* phi-AgIn2, at 1 GPa: HISS min. optical phonon freq. at Γ (imag. as negative) 55.44 cm^-1
* C13H10CdFNO5 in P-1: r2SCAN+rVV10 B/G 2.32, vl 3.46 km s⁻¹, shear-wave speed cs 1.81 km s⁻¹, vm 2.03 km s⁻¹, Debye temp. 278 K, minimum lattice contribution to the thermal conductivity 0.84 W/mK
* Rh2SnBi in P21/c: r²SCAN free-carrier plasma frequency 2.97 eV, Fermi-surface rms average of vF 5.44 ×10⁵ m/s, ρ·λ 32.9 ×10⁻¹⁶ Ω m², lowest Drude plasma frequency 2.15 eV, maximum plasma frequency 3.91 eV, product of resistivity and electron mean free path along the most favourable axis 19.7 ×10⁻¹⁶ Ω m²
* YCoSi2 in P63/mmc: r²SCAN B0 135 GPa
* Sr2CaWO6 in P21/c, strontium monovacancy: r2SCAN with HSE06 band edges ZPL (e⁻ capture at q = -1) 3.04 eV, Franck–Condon shift for electron capture at charge -1 1.62 eV, average phonon energy for electron capture in charge state -1 54 meV, lower bound on the electron–phonon coupling strength (Huang–Rhys S) for electron capture at defect charge -1 29.9, classical NMP barrier (e⁻ capture, initial charge state -1) 0.31 eV, peak emission energy Eem for electron capture at charge -1 (if radiative) 1.43 eV
* Cs2SrPbSb2 in Ibam: r2SCAN+rVV10 calculated band-gap energy 0.70 eV
* delta′-Ti2N in I41/amd, +1% biaxial strain in the (001) plane: r²SCAN mean density of states in a window of roughly ±0.2 eV centred on EF 0.441 states/eV per atom, E_strain 3.657 meV per atom, average of the two in-plane principal stresses (tension taken as positive) 4.490 GPa
* Mg3AuBi in P21/m: r²SCAN atomic volume 23.4 Å³/atom